Computed values

r²SCAN run on tetragonal Pd₆PtTa (I4/mmm, #139) finished: energy of formation = -0.4 eV/atom
AM05 run on monoclinic Hf₃Ni₄Zn₂ (C2/m, #12) (remark: doubtful: it includes the strain energy of another functional's geometry) finished: energy of formation = -0.4 eV/atom
BEEF-vdW run on tetragonal YB₄ (yttrium tetraboride) (P4/mbm, #127) finished: energy of formation = -0.6 eV/atom; vs experiment: formation enthalpy = -261.7 kJ/mol (UB4 type, 298 K, reaction calorimetry with Pt)
r²SCAN run on monoclinic In₂O₃ (indium oxide) (C2/m, #12) finished: energy of formation = -1.8 eV/atom; vs experiment: In2O3 (Ia-3): formation enthalpy = -927.4 kJ/mol (298 K)
HSE06 run on monoclinic Ag₃O₈W₂ (C2/m, #12) finished: energy of formation = -1.3 eV/atom
r²SCAN run on tetragonal AgF₄KMg (I4mm, #107) finished: energy of formation = -2.8 eV/atom
r²SCAN run on tetragonal B₂Mo₃ (P4/mbm, #127) finished: energy of formation = -0.4 eV/atom
r²SCAN run on orthorhombic Au₇YZn₅ (Imm2, #44) finished: energy of formation = -0.4 eV/atom